DFT results

crystal; symmetry; system; theory; δ(Fe) relative to α-Fe [mm/s]; QS(Fe) [mm/s]; principal EFG component Vzz at the Fe site [×10²¹ V/m²]; EFG asymmetry parameter η at the Fe site
FeLiNa3H6; R-3m; 57Fe Mössbauer effect; r2SCAN; 0.18; 0.00; -0.012; 0.00
Ag2FeLa6; P2_1/c; 57Fe Mössbauer effect; r2SCAN; -0.70; 0.32; 1.90; 0.25